Simulation summary

rhombohedral BaFe₂As₂O₈ in R3̄ was studied in PBE+U, where its unit cell volume (hexagonal axes, Z = 3) equals 544.4 Å³. Within HSEsol, orthorhombic Zn₁₆Be₁₆OTe₃₁ in Imm2 is found to have a cell volume of 3172 Å³, a number of formula units Z of 2 and a volume per atom of 24.78 Å³. Ba6ZrSe5O3 in Fmm2 was studied in MACE-MPA-0 (machine-learned potential), where its unit cell volume equals 1862 Å³ and its number of atoms in the cell equals 60. Within DFT-r2SCAN, monoclinic HfSi₂O₆ in C2/c is found to have a volume of the conventional unit cell (36 atoms) of 456.1 Å³. Within r²SCAN+rVV10, tetragonal CsNaMoSe₄ in I4̄ is found to have a cell volume (Z = 2) of 464.4 Å³. rhombohedral SnGeSSe in R3m was studied in MS0, where its conventional cell volume (hexagonal axes) equals 286.6 Å³ and its number of formula units Z equals 3. Within BEEF-vdW, sigma-phase Ta₂Al is found to have a volume of the unit cell (Z = 10) of 516.0 Å³. rhombohedral WMo₂Ni in R3̄m was studied in DFT-PBEsol, where its unit cell volume (hexagonal axes, 12 atoms) equals 173.9 Å³. Within rev-vdW-DF2, monoclinic SrCaP in P2/m is found to have a cell volume (6 atoms) of 226.3 Å³. W2Ni in I4/mcm was studied in MACE-MPA-0 (machine-learned potential), where its unit cell volume equals 169.0 Å³ and its number of formula units Z equals 4. monoclinic MgVN₂ in P2/c was studied in DFT-r2SCAN, where its volume of the conventional unit cell (8 atoms) equals 75.60 Å³ and its volume per atom equals 9.450 Å³. monoclinic In₄HgSeTe₂ in P2/m was studied in HSEsol, where its volume of the conventional unit cell (Z = 1) equals 216.5 Å³. hexagonal VO₃ in P6₃22 was studied in MACE-MPA-0 (machine-learned potential), where its volume of the unit cell (Z = 2) equals 98.11 Å³ and its volume per atom equals 12.26 Å³. Within rev-vdW-DF2, epsilon-TiH2 in I4/mmm is found to have a unit cell volume (6 atoms) of 42.62 Å³. Within SevenNet-l3i5 (machine-learned potential), Li2PdO2 in Immm is found to have a cell volume (10 atoms) of 107.8 Å³ and a volume per atom of 10.78 Å³. Within DFT (LDA), orthorhombic Co₄HfNbSi₄ in Cmmm is found to have a volume of the conventional unit cell of 249.3 Å³ and a number of atoms in the cell of 20. orthorhombic CaZnBr₄ in Pnma was studied in r²SCAN+rVV10, where its unit cell volume equals 738.7 Å³, its number of formula units Z equals 4 and its volume per atom equals 30.78 Å³. orthorhombic Y₂AlSi₂ in Immm was studied in DFT-r2SCAN, where its unit cell volume (Z = 2) equals 203.5 Å³. indium(III) phosphide was studied in DFT (LDA), where its cell volume equals 197.8 Å³ and its number of formula units Z equals 4. orthorhombic ordered Ge₀.₅Sn₀.₅S₀.₇₅Te₀.₂₅ in Pmmm was studied in PET-OMat-S (machine-learned potential), where its volume of the conventional unit cell (8 atoms) equals 196.0 Å³. trigonal LiCdMoF₆ in P3̄1c was studied in r²SCAN+U, where its cell volume V equals 230.8 Å³ and its number of formula units Z equals 2. orthorhombic Pb₃SnS₃Te in Amm2 was studied in DFT-PBEsol, where its unit cell volume equals 432.7 Å³ and its number of formula units Z equals 2. cubic Nb₂VMo in Fm3̄m was studied in DFT-HSE06, where its unit cell volume (16 atoms) equals 255.6 Å³. RbIn9As8Te2 in P42/mmc was studied in r²SCAN+rVV10, where its volume of the conventional unit cell (40 atoms) equals 1196 Å³ and its volume per atom equals 29.91 Å³.